DFT results

Y$_{2}$Sc$_{4}$In$_{2}$PN (I4/mmm) by MS-B86bl => cell volume V 447.7 Å³, number of formula units Z 2, volume per atom 22.39 Å³
YAl2 (Fd-3m) by DFT-r2SCAN => cell volume V (24 atoms) 484.6 Å³, volume per atom 20.19 Å³
HfSi$_{2}$O$_{6}$ (C2) by PET-OMAD-S+D3(BJ) (machine-learned potential) => cell volume V (18 atoms) 262.1 Å³
AgCuAl3 (P3m1) by PET-OMat-S (machine-learned potential) => cell volume V 82.83 Å³, number of formula units Z 1
AsF5 (P63/mmc) by r²SCAN+rVV10 => cell volume V (12 atoms) 164.6 Å³
BaCa2Sr3F6 (C2/m) by DFT-r2SCAN => cell volume V (24 atoms) 582.2 Å³
titanium aluminum tin nitride (Ti$_{4}$AlSnN$_{2}$) (P$\bar{6}$m2) by DFT-r2SCAN => cell volume V 109.3 Å³, number of formula units Z 1, volume per atom 13.66 Å³
Ca$_{2}$MgGeO (Imma) by DFT-r2SCAN => cell volume V (Z = 4) 378.8 Å³
zirconium cobalt germanide (ZrCoGe) (Cmc2$_{1}$) by DFT-PBEsol => cell volume V (12 atoms) 184.0 Å³
VCoSi (F-43m) by DFT-PBEsol => cell volume V 154.2 Å³, number of atoms in the cell 12
LaZn13 (Fm-3c) by DFT-r2SCAN => cell volume V 1749 Å³, number of formula units Z 8
TaV$_{2}$SiC$_{4}$ (P3m1) by DFT-r2SCAN => cell volume V 94.03 Å³, number of atoms in the cell 8
zinc yttrium scandium nitride (ZnY$_{2}$ScN) (P4/mmm) by TM => cell volume V 99.44 Å³, number of atoms in the cell 5
CuTi$_{2}$SbP$_{2}$ (Pmm2) by PET-OMAD-S (machine-learned potential) => cell volume V 94.03 Å³, number of atoms in the cell 6, volume per atom 15.67 Å³
hcp Cd by MACE-MPA-0 (machine-learned potential) => cell volume V 45.99 Å³, number of atoms in the cell 2, volume per atom 23.00 Å³
VTa intermetallic (P$\bar{3}$m1) by rSCAN => cell volume V (4 atoms) 64.71 Å³